In2Se3-down/MgPSe3 heterobilayer | HSE06 with r²SCAN's spin-orbit shift | calculated band gap of MgPSe3 3.04 eV | calculated band gap of In2Se3-down 1.50 eV